With r2SCAN+U, we obtain for NaNi(SO<sub>4</sub>)F (space group C2/c) a S<sub>vib</sub> at 50 K of 15.2 J/(mol K), a S<sub>vib</sub> at 100 K of 46.4 J/(mol K), a S<sub>vib</sub> at 200 K of 108.0 J/(mol K), a S<sub>vib</sub> at 298 K of 159.2 J/(mol K), a S<sub>vib</sub> at 600 K of 270.4 J/(mol K) and a S<sub>vib</sub> at 1000 K of 364.8 J/(mol K). With r²SCAN, we obtain for intermetallic ScFe<sub>6</sub>Ga<sub>6</sub> (space group Immm) a S<sub>vib</sub> at 50 K of 25 J/(mol K), a S<sub>vib</sub> at 100 K of 108 J/(mol K), a S<sub>vib</sub> at 200 K of 269 J/(mol K), a S<sub>vib</sub> at 298 K of 384 J/(mol K), a S<sub>vib</sub> at 600 K of 601 J/(mol K) and a S<sub>vib</sub> at 1000 K of 764 J/(mol K). Calculations on X2-Er2SiO5 (space group C2/c) with r²SCAN yield a S<sub>vib</sub> at 50 K of 12.0 J/(mol K), a S<sub>vib</sub> at 100 K of 42.4 J/(mol K), a S<sub>vib</sub> at 200 K of 103.2 J/(mol K), a S<sub>vib</sub> at 298 K of 154.4 J/(mol K), a S<sub>vib</sub> at 600 K of 269.6 J/(mol K) and a S<sub>vib</sub> at 1000 K of 364.8 J/(mol K). Calculations on the strontium cadmium arsenide SrCd<sub>2</sub>As<sub>2</sub> (space group P-3m1) with r2SCAN+rVV10 yield a S<sub>vib</sub> at 50 K of 31.0 J/(mol K), a S<sub>vib</sub> at 100 K of 84.5 J/(mol K), a S<sub>vib</sub> at 200 K of 159.5 J/(mol K), a S<sub>vib</sub> at 298 K of 206.5 J/(mol K), a S<sub>vib</sub> at 600 K of 292.5 J/(mol K) and a S<sub>vib</sub> at 1000 K of 356.0 J/(mol K). Calculations on the silver iridium fluoride AgIrF<sub>5</sub> (space group C2/c) with r²SCAN yield a S<sub>vib</sub> at 50 K of 30.1 J/(mol K), a S<sub>vib</sub> at 100 K of 74.9 J/(mol K), a S<sub>vib</sub> at 200 K of 148.4 J/(mol K), a S<sub>vib</sub> at 298 K of 203.0 J/(mol K), a S<sub>vib</sub> at 600 K of 313.6 J/(mol K) and a S<sub>vib</sub> at 1000 K of 400.4 J/(mol K). With r2SCAN+U, we obtain for the magnesium cobalt oxide Mg<sub>3</sub>CoO<sub>4</sub> (space group Cmmm) a S<sub>vib</sub> at 50 K of 1.6 J/(mol K), a S<sub>vib</sub> at 100 K of 15.2 J/(mol K), a S<sub>vib</sub> at 200 K of 68.0 J/(mol K), a S<sub>vib</sub> at 298 K of 120.8 J/(mol K), a S<sub>vib</sub> at 600 K of 240.8 J/(mol K) and a S<sub>vib</sub> at 1000 K of 338.4 J/(mol K). With r²SCAN, we obtain for Ca2CuO2Cl2 (space group I4/mmm) a S<sub>vib</sub> at 50 K of 12.6 J/(mol K), a S<sub>vib</sub> at 100 K of 53.9 J/(mol K), a S<sub>vib</sub> at 200 K of 133.0 J/(mol K), a S<sub>vib</sub> at 298 K of 191.1 J/(mol K), a S<sub>vib</sub> at 600 K of 304.5 J/(mol K) and a S<sub>vib</sub> at 1000 K of 392.0 J/(mol K). Calculations on the sodium lithium cerium selenide Na<sub>4</sub>LiCe<sub>3</sub>Se<sub>8</sub> (space group R-3m) with r2SCAN+rVV10 yield a S<sub>vib</sub> at 50 K of 86 J/(mol K), a S<sub>vib</sub> at 100 K of 253 J/(mol K), a S<sub>vib</sub> at 200 K of 490 J/(mol K), a S<sub>vib</sub> at 298 K of 642 J/(mol K), a S<sub>vib</sub> at 600 K of 915 J/(mol K) and a S<sub>vib</sub> at 1000 K of 1118 J/(mol K). With r²SCAN, we obtain for the palladium silicide Pd<sub>2</sub>Si (space group Pnma) a S<sub>vib</sub> at 50 K of 9.9 J/(mol K), a S<sub>vib</sub> at 100 K of 31.8 J/(mol K), a S<sub>vib</sub> at 200 K of 69.3 J/(mol K), a S<sub>vib</sub> at 298 K of 95.7 J/(mol K), a S<sub>vib</sub> at 600 K of 145.5 J/(mol K) and a S<sub>vib</sub> at 1000 K of 183.3 J/(mol K). Calculations on o-MAX TiMo<sub>2</sub>AlC<sub>2</sub> with r²SCAN yield a S<sub>vib</sub> at 50 K of 3.0 J/(mol K), a S<sub>vib</sub> at 100 K of 21.6 J/(mol K), a S<sub>vib</sub> at 200 K of 68.4 J/(mol K), a S<sub>vib</sub> at 298 K of 108.6 J/(mol K), a S<sub>vib</sub> at 600 K of 198.0 J/(mol K) and a S<sub>vib</sub> at 1000 K of 270.6 J/(mol K). Calculations on η-AuSn<sub>4</sub> (space group Ccce) with r²SCAN yield a S<sub>vib</sub> at 50 K of 57.5 J/(mol K), a S<sub>vib</sub> at 100 K of 124.0 J/(mol K), a S<sub>vib</sub> at 200 K of 204.5 J/(mol K), a S<sub>vib</sub> at 298 K of 253.5 J/(mol K), a S<sub>vib</sub> at 600 K of 340.0 J/(mol K) and a S<sub>vib</sub> at 1000 K of 403.5 J/(mol K). Measurements on AuSn4 (phase not stated) find a standard entropy of 59.9 cal/(mol K) (298.15 K). With r2SCAN+rVV10, we obtain for Rb2K2HgSb2 (space group R-3m) a S<sub>vib</sub> at 50 K of 95.2 J/(mol K), a S<sub>vib</sub> at 100 K of 191.1 J/(mol K), a S<sub>vib</sub> at 200 K of 303.8 J/(mol K), a S<sub>vib</sub> at 298 K of 372.4 J/(mol K), a S<sub>vib</sub> at 600 K of 493.5 J/(mol K) and a S<sub>vib</sub> at 1000 K of 582.4 J/(mol K). With r2SCAN+U, we obtain for the indium chromium oxide In<sub>3</sub>CrO<sub>6</sub> (space group R-3) a S<sub>vib</sub> at 50 K of 10 J/(mol K), a S<sub>vib</sub> at 100 K of 42 J/(mol K), a S<sub>vib</sub> at 200 K of 119 J/(mol K), a S<sub>vib</sub> at 298 K of 188 J/(mol K), a S<sub>vib</sub> at 600 K of 339 J/(mol K) and a S<sub>vib</sub> at 1000 K of 461 J/(mol K). With r2SCAN+rVV10, we obtain for PbSeO3 (space group P21/m) a S<sub>vib</sub> at 50 K of 24.0 J/(mol K), a S<sub>vib</sub> at 100 K of 58.5 J/(mol K), a S<sub>vib</sub> at 200 K of 110.0 J/(mol K), a S<sub>vib</sub> at 298 K of 148.0 J/(mol K), a S<sub>vib</sub> at 600 K of 224.5 J/(mol K) and a S<sub>vib</sub> at 1000 K of 285.5 J/(mol K). When it is measured, the standard entropy is 166.09 J/(mol K) (298.15 K). Calculations on CuAsOSe (space group P2<sub>1</sub>) with r²SCAN yield a S<sub>vib</sub> at 50 K of 22.4 J/(mol K), a S<sub>vib</sub> at 100 K of 54.8 J/(mol K), a S<sub>vib</sub> at 200 K of 102.8 J/(mol K), a S<sub>vib</sub> at 298 K of 136.4 J/(mol K), a S<sub>vib</sub> at 600 K of 201.6 J/(mol K) and a S<sub>vib</sub> at 1000 K of 251.2 J/(mol K). Calculations on the barium niobium oxide BaNb<sub>8</sub>O<sub>14</sub> (space group Pbam) with r²SCAN yield a S<sub>vib</sub> at 50 K of 18 J/(mol K), a S<sub>vib</sub> at 100 K of 85 J/(mol K), a S<sub>vib</sub> at 200 K of 262 J/(mol K), a S<sub>vib</sub> at 298 K of 421 J/(mol K), a S<sub>vib</sub> at 600 K of 770 J/(mol K) and a S<sub>vib</sub> at 1000 K of 1051 J/(mol K). Calculations on intermetallic W<sub>2</sub>Ga<sub>5</sub> (space group P4/mbm) with r²SCAN yield a S<sub>vib</sub> at 50 K of 25.2 J/(mol K), a S<sub>vib</sub> at 100 K of 86.1 J/(mol K), a S<sub>vib</sub> at 200 K of 184.1 J/(mol K), a S<sub>vib</sub> at 298 K of 248.5 J/(mol K), a S<sub>vib</sub> at 600 K of 367.5 J/(mol K) and a S<sub>vib</sub> at 1000 K of 455.7 J/(mol K). With r²SCAN, we obtain for ordered In<sub>0.125</sub>Al<sub>0.875</sub>N (space group Cm) a S<sub>vib</sub> at 50 K of 0.6 J/(mol K), a S<sub>vib</sub> at 100 K of 3.4 J/(mol K), a S<sub>vib</sub> at 200 K of 12.6 J/(mol K), a S<sub>vib</sub> at 298 K of 22.8 J/(mol K), a S<sub>vib</sub> at 600 K of 49.6 J/(mol K) and a S<sub>vib</sub> at 1000 K of 73.0 J/(mol K). With r²SCAN, we obtain for Ca<sub>3</sub>ZnGe<sub>5</sub>O<sub>14</sub> (space group P321) a S<sub>vib</sub> at 50 K of 32 J/(mol K), a S<sub>vib</sub> at 100 K of 120 J/(mol K), a S<sub>vib</sub> at 200 K of 304 J/(mol K), a S<sub>vib</sub> at 298 K of 458 J/(mol K), a S<sub>vib</sub> at 600 K of 796 J/(mol K) and a S<sub>vib</sub> at 1000 K of 1072 J/(mol K). With r²SCAN, we obtain for LaAcO<sub>2</sub>Te (space group I4mm) a S<sub>vib</sub> at 50 K of 23.0 J/(mol K), a S<sub>vib</sub> at 100 K of 62.0 J/(mol K), a S<sub>vib</sub> at 200 K of 121.5 J/(mol K), a S<sub>vib</sub> at 298 K of 164.0 J/(mol K), a S<sub>vib</sub> at 600 K of 246.0 J/(mol K) and a S<sub>vib</sub> at 1000 K of 309.0 J/(mol K). Calculations on pekovite (SrSi<sub>2</sub>B<sub>2</sub>O<sub>8</sub>) with r²SCAN yield a S<sub>vib</sub> at 50 K of 9 J/(mol K), a S<sub>vib</sub> at 100 K of 36 J/(mol K), a S<sub>vib</sub> at 200 K of 104 J/(mol K), a S<sub>vib</sub> at 298 K of 166 J/(mol K), a S<sub>vib</sub> at 600 K of 328 J/(mol K) and a S<sub>vib</sub> at 1000 K of 474 J/(mol K). With r²SCAN, we obtain for the lanthanum molybdenum oxide La<sub>6</sub>MoO<sub>12</sub> (space group R-3) a S<sub>vib</sub> at 50 K of 36 J/(mol K), a S<sub>vib</sub> at 100 K of 127 J/(mol K), a S<sub>vib</sub> at 200 K of 310 J/(mol K), a S<sub>vib</sub> at 298 K of 456 J/(mol K), a S<sub>vib</sub> at 600 K of 756 J/(mol K) and a S<sub>vib</sub> at 1000 K of 990 J/(mol K). With r2SCAN+rVV10, we obtain for the cesium gadolinium telluride CsGdTe<sub>4</sub> (space group P4/nbm) a S<sub>vib</sub> at 50 K of 63.6 J/(mol K), a S<sub>vib</sub> at 100 K of 141.0 J/(mol K), a S<sub>vib</sub> at 200 K of 236.4 J/(mol K), a S<sub>vib</sub> at 298 K of 294.6 J/(mol K), a S<sub>vib</sub> at 600 K of 397.8 J/(mol K) and a S<sub>vib</sub> at 1000 K of 474.0 J/(mol K). With r²SCAN, we obtain for Li<sub>2</sub>MgGeO<sub>4</sub> (space group Pmn2<sub>1</sub>) a S<sub>vib</sub> at 50 K of 4.0 J/(mol K), a S<sub>vib</sub> at 100 K of 20.8 J/(mol K), a S<sub>vib</sub> at 200 K of 68.8 J/(mol K), a S<sub>vib</sub> at 298 K of 117.6 J/(mol K), a S<sub>vib</sub> at 600 K of 232.0 J/(mol K) and a S<sub>vib</sub> at 1000 K of 328.0 J/(mol K).